PET-OMAD-S+D3(BJ) (machine-learned potential) run on GaAlSb2 [P-4m2] finished: unit cell volume = 222.8 Å³, number of formula units Z = 2, volume per atom = 27.85 Å³
CHGNet 0.3.0 (machine-learned potential) run on TaVCo4 [F-43m] finished: cell volume V = 289.4 Å³, number of formula units Z = 4, volume per atom = 12.06 Å³
Tersoff (force field) run on SiC [P3m1] finished: cell volume (Z = 5) = 100.9 Å³
DFT (LDA) run on Au8SnSi [P-42m] finished: unit cell volume = 186.9 Å³, number of formula units Z = 1